Calculated properties

[PET-OMat-S (machine-learned potential)] tetragonal LiNbO4V (space group P4_322) (remark: not the ground state): unit cell volume (28 atoms) = 331.9 Å³
[r²SCAN] monoclinic O5PaTc (space group C2/c): unit cell volume (Z = 4) = 382.8 Å³, volume per atom = 13.67 Å³
[HSE06] monoclinic AuCs2H6In (space group Cm): unit cell volume (20 atoms) = 465.5 Å³
[AM05] triclinic Cu6La4MnS10 (space group P-1): unit cell volume = 390.4 Å³, number of formula units Z = 1